MACE-MPA-0+D3(BJ) (machine-learned potential) predicts that SrO4Br2 (Ccce) has a cell volume (Z = 4) of 539.9 Å³. PET-OMAD-S+D3(BJ) (machine-learned potential) predicts that Be2SSe (No. 115) has a cell volume V (4 atoms) of 60.10 Å³ and a volume per atom of 15.03 Å³. optB88-vdW predicts that InAg3Zr4 (No. 123) has a volume of the conventional unit cell of 162.3 Å³, a number of atoms in the cell of 8 and a volume per atom of 20.29 Å³. vdW-DF3-opt1 gives GaRhFeZr (No. 216) a unit cell volume of 230.2 Å³, a number of formula units Z of 4 and a volume per atom of 14.39 Å³. DFT (r2SCAN) predicts that CrZrP (No. 139) has a unit cell volume (Z = 4) of 185.6 Å³. MACE-MPA-0 (machine-learned potential) gives LiMgPtSn (F-43m) a volume of the conventional unit cell of 273.2 Å³, a number of atoms in the cell of 16 and a volume per atom of 17.08 Å³. GFN1-xTB (tight binding) predicts that Ag2IBr (No. 38) has a conventional cell volume of 227.6 Å³ and a number of atoms in the cell of 8. PBEsol+D3(BJ) gives rock-salt gallium nitride (No. 225) a volume of the conventional unit cell (8 atoms) of 73.74 Å³ and a volume per atom of 9.217 Å³. DFT-PBEsol gives Rb6Fr2Te3Se (No. 42) a cell volume V of 2415 Å³ and a number of atoms in the cell of 48. DFT-PBE gives CoAl2B6 (R-3m) (remark: not the ground state) a unit-cell volume (hexagonal axes, Z = 3) of 223.9 Å³. WC gives Ca2Sb2O2Se3 (No. 12) a volume of the conventional unit cell (18 atoms) of 384.8 Å³. PET-OMat-S (machine-learned potential) predicts that CaAl2Ge2 (P-3m1) has a cell volume (Z = 1) of 109.7 Å³ and a volume per atom of 21.93 Å³. DFT-PBEsol gives BeCdSSe (No. 156) a unit-cell volume (Z = 3) of 247.5 Å³. r2SCAN+U predicts that V4MgO8 (No. 44) has a conventional cell volume (26 atoms) of 290.9 Å³. r2SCAN+rVV10 predicts that Be2GeSiAs4 (I-4) has a unit-cell volume of 306.9 Å³, a number of atoms in the cell of 16 and a volume per atom of 19.18 Å³. DFT-PBEsol predicts that ZnPt2SrGe (No. 119) has a conventional cell volume of 195.8 Å³ and a number of formula units Z of 2. DFT (r2SCAN) predicts that FeTi4Sb2 (No. 140) has a conventional cell volume of 521.1 Å³ and a number of atoms in the cell of 28. DFT-PBEsol predicts that RaAs2O6 (No. 162) has a unit cell volume (Z = 1) of 126.0 Å³. SOGGA predicts that copper(I) tetrabromoaluminate (No. 82) has a cell volume (Z = 2) of 339.4 Å³. DFT-PBEsol gives CuZnSe2 (Pmc21) a volume of the conventional unit cell (8 atoms) of 170.6 Å³ and a volume per atom of 21.32 Å³. TM predicts that In2ScYN4 (No. 65) has a unit cell volume (Z = 2) of 206.2 Å³ and a volume per atom of 12.89 Å³. r2SCAN+SOC gives BaRh3Zn2 (P6/mmm) a unit-cell volume of 108.5 Å³, a number of formula units Z of 1 and a volume per atom of 18.08 Å³. DFT (LDA) gives YAl3N4 (Pm-3m) a unit cell volume of 80.69 Å³ and a number of atoms in the cell of 8. DFT (LDA) predicts that RuW (No. 187) has a cell volume V of 28.41 Å³ and a number of formula units Z of 1.